Calculations on Al2InNP2 (I-4m2) with PET-OMat-S (machine-learned potential) yield a volume of the unit cell (12 atoms) of 218.3 Å³.
With DFT (r2SCAN), we obtain for TlCu5V3O13 (P-1) a volume of the conventional unit cell (44 atoms) of 532.4 Å³.
With DFT (r2SCAN), we obtain for As2EuFe2 (I4/mmm) a unit cell volume of 190.9 Å³, a number of atoms in the cell of 10 and a volume per atom of 19.09 Å³.
With DFT (PBE), we obtain for F6KTa (Cmcm) a cell volume of 881.9 Å³ and a number of formula units Z of 4.